Calculated properties

ZrVS4 (space group P-3m1) / LDA / unit cell volume 108.9 Å³ / number of formula units Z 1 / volume per atom 18.15 Å³
LaYPdPt (space group Amm2) / r²SCAN / unit cell volume (8 atoms) 190.1 Å³
In5Ga3P8 (space group C2/m) / r²SCAN+SOC / unit cell volume 615.9 Å³ / number of atoms in the cell 32
Ti3GaN (space group Pm-3m, cubic) / r²SCAN / unit cell volume 68.50 Å³ / number of atoms in the cell 5 / volume per atom 13.70 Å³